Calculated properties

cubic strontium fluoride by B3LYP => calculated band gap 9.07 eV
monoclinic Cd₂HgC₃N₆ [C2/m] by DFT (PBEsol) (remark: doubtful) => hole mass (harmonic mean over directions) 0.753 m_e
hexagonal LiRa₂BiSe [P6₃/mmc] by r2SCAN+rVV10 => volume 37.0 Å³ per atom
tetragonal HfTiAuCu [P4mm] by PET-OMat-S (machine-learned potential) => lowest optical phonon at the zone centre (negative if imaginary) 99.61 cm⁻¹